glassy Ge0.13Sb0.17Te0.59Se0.11 by r2SCAN+rVV10 (remark: a learned potential made the glass; this method failed its lab check; its conductivities tend to be low) → diffuson thermal conductivity (Allen-Feldman) at room temperature 0.147 W m⁻¹ K⁻¹, thermal diffusivity α at room temperature 0.124 mm²/s